First-principles data

formula & symmetry & theory & result \\
\hline
NiMn & Pmmn, no. 59 & HISS & unit cell volume 40.64 Å³; number of formula units Z 2 \\
In3Al3P4As2 & Cm & DFT (PBE) & volume of the unit cell 586.4 Å³; number of formula units Z 2; volume per atom 24.43 Å³ \\